Computed values

Formula & Symmetry & Method & Lowest ω_opt(Γ) (< 0 if imaginary) [1/cm] \\
\hline
Ti6Si2C & P4/mmm, No. 123 & PET-MAD-S 1.6 (machine-learned potential) & 162.5 \\